Simulation summary

Formula; Space group; Functional; Result
Y2RuIr3P4; P-4m2; r²SCAN; "closest Ir–P contact distance 2.33 Å; closest Ru–P contact distance 2.41 Å; closest Y–P contact distance 3.05 Å"
GaSnO(BO3); No. 62; r²SCAN; "closest B–O contact distance 1.37 Å; closest Ga–O contact distance 1.91 Å; closest Sn–O contact distance 2.19 Å"